DFT results

Within r2SCAN, orthorhombic zirconium nickel germanide Zr₃Ni₄Ge₄ (Immm, no. 71) is found to have an ε2^inter(3 eV) of 14 and an ε2^inter(5 eV) of 12.
A neutral Ge-on-Sn antisite (4-fold site) in Sn3Ge2SiN8 (Cm) (28-atom cell) was studied in HSE12, where its computed maximum bandgap in the neighbourhood of the Fermi energy equals 2.272 eV and its computed energy gap between occupied and unoccupied states equals 2.272 eV.
monoclinic Ag₂Mg₂SeO₆ (C2/m, no. 12) was studied in r2SCAN, where its distance to the convex hull equals 37 meV/atom, its atomization energy per atom equals 4.01 eV atom⁻¹ and its mass per unit volume equals 5.19 g/cm³.
tetragonal PdCrGeO₆ (P4₂nm, no. 102) was studied in r2SCAN and PBEsol+U, where its strongest IR peak position equals 652 1/cm, its IR intensity of the most intense mode equals 2872 km/mol, its sum of IR intensities equals 10110 km/mol and its wavenumber of the highest-lying longitudinal polar phonon equals 789 1/cm.
tetragonal silver gallium tin telluride AgGaSnTe₄ (I4̄, no. 82) was studied in r2SCAN+rVV10, where its tin electric field gradient (Vzz) equals -1.13 ×10²¹ V/m², its quadrupole asymmetry parameter for tin equals 0.00, its tellurium electric field gradient (Vzz) equals -40.1 ×10²¹ V/m² and its quadrupole asymmetry parameter for tellurium equals 0.84.
Within LDA, tetragonal lanthanum palladium manganese germanide LaPdMnGe₂ (I4̄m2, no. 119) (under an applied pressure of 5 GPa) is found to have a net magnetic moment μ of 0.58 μB/atom.
Within HSE06, Rb on Y's site in RbYS2 (R-3m) (remark: further charges may be stable) is found to have a (-/2-) CTL above the VBM of 0.64 eV and a (-/2-) CTL below the CBM of 2.63 eV.
Within r2SCAN, Ba2Au5Si2 (P4/mmm) is found to have an ε2^inter(3 eV) of 9.5 and an ε2^inter(5 eV) of 5.4.
The 121Sb Mössbauer parameters of tetragonal LaPuZn₂Sb₂O₂ (P4mm, no. 99) was studied in r2SCAN, where its ⟨δ⟩ relative to InSb equals 0.80 mm/s.
tetragonal rubidium manganese chloride Rb₃Mn₂Cl₇ (I4/mmm, no. 139) was studied in r2SCAN+U+rVV10, where its ⟨V_Bader⟩(Rb) equals 27.9 Å^3, its ⟨V_Bader⟩(Mn) equals 11.0 Å^3 and its ⟨V_Bader⟩(Cl) equals 31.2 Å^3.
Within r2SCAN+U, rhombohedral copper tantalum fluoride CuTaF₆ (R3̄, no. 148) is found to have a shear modulus of 9 GPa and a Young's modulus of 23 GPa.
Within r2SCAN, CaMg2Al2 (I4/mmm) is found to have a computed bandgap of 0.00 eV.
Within r2SCAN, CuGa3P2S2 (P-4m2) is found to have a lowest q = 0 optical phonon frequency ν_opt (minus sign if imaginary) of 74.85 1/cm, a κl,avg (300 K) of 14.65 W m⁻¹ K⁻¹, a κL (⊥ c, 300 K) of 16.64 W m⁻¹ K⁻¹, a c-axis lattice thermal conductivity at 300 K of 10.66 W m⁻¹ K⁻¹ and an isotopically pure lattice thermal conductivity κ_pure at 300 K, averaged over x, y and z of 14.90 W m⁻¹ K⁻¹.
orthorhombic ErSCl (Pmmn, no. 59) was studied in r2SCAN+rVV10, where its u_rms(Cl) along a at 298 K equals 0.112 angstrom, its b-axis RMS displacement of Cl at 298 K equals 0.174 angstrom and its u_rms,∥c(Cl, 298 K) equals 0.116 angstrom.
monoclinic Cu₃(TeO₃)₂Br₂ (C2/m, no. 12) was studied in r2SCAN+rVV10 shifted to the HSE06 gap, where its static refractive index n(0) equals 2.09, its optical permittivity ε_opt equals 4.39, its refractive index at 589 nm equals 2.19, its optical birefringence (λ → ∞) equals 0.352, its birefringence at a wavelength of 589 nm equals 0.433 and its Abbe value equals 14.
Within rVV10, H3OBr (R3m) (remark: doubtful: it relaxed to a cell whose proportions differ from the given one's by over 8%) is found to have a volume per atom of 12.9 Å^3/atom.
rhombohedral CaSeO₃·6H₂O (R3, no. 146) was studied in r2SCAN+rVV10, where its effective mass of holes in the c direction equals 10 m_e.
Within r2SCAN with HSE06 band edges, a vacancy on the zirconium sublattice (V_Zr) in tetragonal hafnium zirconium platinum antimonide Hf₂ZrPt₄Sb₄ (I4̄2m, no. 121) (remark: further charges may be stable) is found to have a (3-/4-) CTL above the VBM of 0.77 eV and a (3-/4-) CTL below the CBM of 0.69 eV.
TaCo3Ga2 (P-3m1) was studied in PBEsol, where its resistivity ρa at T = 300 K equals 68 uOhm cm and its c-axis resistivity at 300 K equals 44 uOhm cm.
Within r2SCAN+rVV10, monoclinic thallium manganese hafnium telluride Tl₃Mn₂HfTe₆ (C2/m, no. 12) is found to have a ρλ along the worst axis of 62.5 ×10⁻¹⁶ Ω m² and a charge-current spin polarization Pj of 34 %.
Within HSE06, Na2Ba5Sr10Si32 (P1) is found to have a computed bandgap of 1.23 eV.
Within r2SCAN+rVV10, trigonal Np₂H₂IBr₃ (P3m1, no. 156) is found to have a distance to the convex hull of 0.0 meV/atom, an atomization energy per atom of 4.02 eV atom⁻¹, a mass per unit volume of 7.04 g/cm³ and a DFT+SOC formation energy of -1.411 eV atom⁻¹.
Within r2SCAN+rVV10 shifted to the HSE06 gap, triclinic C₁₅H₁₃ClN₄O₂ (P1̄, no. 2) is found to have an energy at which direct absorption first reaches 1 per micrometre of 3.40 eV, a computed blueshift of the absorption onset from the bandgap of 0.02 eV, an energy at which direct absorption first reaches 10 per micrometre of 3.57 eV, an α at 589 nm (direct transitions only) of 0.00 per μm and an ideal solar cell efficiency η (thickness L = 0.5 μm, direct absorption) of 1.6 %.
Within r2SCAN, B on Al's site next to Ge on Al's site in wurtzite AlN (P63mc) is found to have a lowest energy found relative to the nearest-neighbour configuration for defects 4.37 Å apart in charge state +1 of 0.06 eV.